Task: estimate the PET-OMAD-S (machine-learned potential) result for AlGaSe3 (R3c).
Answer: lowest optical phonon at the zone centre (negative if imaginary) 77.21 cm⁻¹, mean linear thermal expansion coefficient at 300 K 11.93 10⁻⁶/K, mean Grüneisen parameter at 300 K 1.446, heat capacity at constant pressure at 300 K 119.20 J/(mol K) and entropy at 298.15 K 170.60 J/(mol K)

Task: estimate the DFT (r2SCAN) result for MgRh3In2 (Cmmm).
Answer: energy above hull 20 meV/atom, cohesive energy 4.39 eV/atom, states at Fermi level 0.25 per eV per atom, unenhanced Sommerfeld coefficient 3.54 mJ/(mol K²) and density 9.81 g/cm³

Task: estimate the r2SCAN, harmonic, at constant volume result for Ba4Nb3O10 (I4/mmm).
Answer: harmonic heat capacity at 298 K by r2SCAN 352 J/(mol K)

Task: estimate the DFT (r2SCAN) result for hexagonal GePd2 (P-62m).
Answer: energy above hull 0.0 meV/atom, cohesive energy 4.55 eV/atom, states at Fermi level 0.21 per eV per atom, unenhanced Sommerfeld coefficient 1.50 mJ/(mol K²) and density 10.5 g/cm³
Experimentally, it has a density of 10.69 g/cm³ (Fe2P type, X-ray density).

Q: What does DFT (r2SCAN) give for Hf5Ti5Ge6 (Amm2)?
A: The energy above hull is 2 meV/atom, the cohesive energy is 5.70 eV/atom, the states at Fermi level is 0.46 per eV per atom, the unenhanced Sommerfeld coefficient is 17.3 mJ/(mol K²), the density is 9.39 g/cm³ and the formation energy with spin-orbit coupling is -0.798 eV/atom.

Task: estimate the r2SCAN+rVV10 result for BiGd2I2 (P-3m1).
Answer: energy above hull 15 meV/atom, cohesive energy 4.15 eV/atom, states at Fermi level 0.39 per eV per atom, unenhanced Sommerfeld coefficient 4.55 mJ/(mol K²), density 7.17 g/cm³ and formation energy with spin-orbit coupling -1.326 eV/atom

Q: What does r2SCAN+U give for CrNaO6Si2 (C2/c)?
A: The isochoric heat capacity (50 K) is 13 J/(mol K), the isochoric heat capacity (100 K) is 53 J/(mol K), the isochoric heat capacity (200 K) is 122 J/(mol K), the isochoric heat capacity (298 K) is 163 J/(mol K), the isochoric heat capacity (600 K) is 217 J/(mol K) and the isochoric heat capacity (1000 K) is 237 J/(mol K).

Task: estimate the PBEsol+DMFT result for CrIr5 (P-62m).
Answer: electronic heat capacity coefficient γ 11.982 mJ/(mol K²)

Q: What does PBEsol+DMFT give for NiSi2 (I4/mcm)?
A: The electronic heat capacity coefficient γ is 2.106 mJ/(mol K²).

Task: estimate the PBEsol+DMFT result for Te6TiVZr (Cm) (+1.6% biaxial strain in the (001) plane).
Answer: electronic heat capacity coefficient γ 56.880 mJ/(mol K²)

Task: estimate the PET-OMAD-S (machine-learned potential) result for B2NP (I-42d).
Answer: lowest optical phonon at the zone centre (negative if imaginary) 381.6 cm⁻¹, mean linear thermal expansion coefficient at 300 K 2.203 10⁻⁶/K, thermal expansion coefficient across the c axis at 300 K 2.674 10⁻⁶/K, thermal expansion coefficient along the c axis at 300 K 1.261 10⁻⁶/K, mean Grüneisen parameter at 300 K 0.619 and heat capacity at constant pressure at 300 K 51.00 J/(mol K)

Task: estimate the r2SCAN, harmonic result for Nb2NiSi2 (Immm).
Answer: ratio of the lowest phonon gap's upper edge to its lower (1 if there is no gap) by r2SCAN 1.2, zero-point energy by r2SCAN 50.1 meV per atom and vibrational entropy at 298 K by r2SCAN 114.0 J/(mol K)